copper molybdenum oxide (CuMoO₄) [P-1, No. 2] (at a temperature of 600 K) was studied in r²SCAN, where its cubic-to-harmonic force ratio in percent at classical thermal displacements equals 21, its 4ph percentage of the scattering rate of heat-carrying modes equals 27 and its percentage of κ_lat carried by phonon coherences equals 19.
the GaAsP (P content 25%)–GaAs heterointerface, strained to GaAs (001) was studied in HSE06+SOC, where its conduction band offset (GaAs relative to GaAs₀.₇₅P₀.₂₅) equals -0.133 eV, its valence band offset (GaAs₀.₇₅P₀.₂₅ relative to GaAs) equals -0.069 eV, its computed energy gap of GaAs₀.₇₅P₀.₂₅ equals 1.506 eV and its computed energy gap of GaAs equals 1.304 eV.
Within optB88-vdW, Li₂TeBr₆ [P-31m, No. 162] is found to have a hole effective mass m_h* harmonically averaged over directions of 1.882 m_e, a G_Hill of 9.89 GPa, an aggregate Young's modulus Y (VRH) of 25.05 GPa, an elastic constant C11 of 41.32 GPa, an elastic constant C12 of 10.99 GPa and an elastic constant C13 of 8.28 GPa.
Within r2SCAN+rVV10, Zr(0001) deposited on Zr-terminated ZrB₂(0001) is found to have a work of interfacial separation per unit area of 3.85 J/m², a work of adhesion W_ad (at most 2γ_metal) of 3.85 J/m², an equilibrium contact angle of 12 deg and an interfacial distance of 2.80 Å.
Ge₅S₄Se [C2/m, No. 12] was studied in GGA-PBEsol, where its lowest zone-center optical phonon frequency (negative if imaginary) equals -90.21 cm-1.
Within r2SCAN+U, the (110) surface of FeSnF6 [P-1] (ending in F over 2 F, from the bulk band edges) is found to have a surface ionization potential of 7.05 eV.
TiMnPtAl [F-43m] was studied in PBEsol+DMFT, where its largest screened d-shell local moment in the paramagnetic phase equals 0.144 Bohr magnetons and its largest instantaneous d-shell magnetic moment equals 1.752 Bohr magnetons.
an Y₂SiO₅(10-1) [C2/c]/InGaO₃(10-10) [P6₃/mmc] junction was studied in r2SCAN+rVV10 with HSE06 band edges, where its valence band offset (Y₂SiO₅ relative to InGaO₃) equals 0.02 eV and its conduction band offset (Y₂SiO₅ relative to InGaO₃) equals 3.29 eV.